Calculated properties

compound, space group, functional, Dy 5d orbital occupancy per atom, Co 3d orbital occupancy per atom, centre of gravity of the occupied Co 3d states with respect to the top of the valence band [eV], Ga 4s orbital occupancy per atom, centre of gravity of the occupied Ga 4s states with respect to the top of the valence band [eV], Ga 4p orbital occupancy per atom
Dy₃CoGaS₇, "P6₃, #173", r2SCAN meta-GGA, 1.8, 7.4, -2.49, 0.9, -8.05, 1.7